* YAu2Si2 (space group I4/mmm): DFT-r2SCAN density 9.75 g/cm^3, ΔE vs. competing phases 7 meV atom⁻¹, cohesion energy 4.64 eV per atom, electronic DOS g(E_F) 0.23 per eV per atom